* Ag9InSnSb in #99: SevenNet-l3i5 (machine-learned potential) unit-cell volume 234.6 Å³, number of formula units Z 1
* Ca2HgSe3 in #164: r2SCAN+rVV10 unit-cell volume 150.5 Å³, number of atoms in the cell 6
* SrLa3Zn4 in #123: r2SCAN unit-cell volume (Z = 1) 216.6 Å³, volume per atom 27.07 Å³
* CoPdGe in #129: r2SCAN unit-cell volume (6 atoms) 81.90 Å³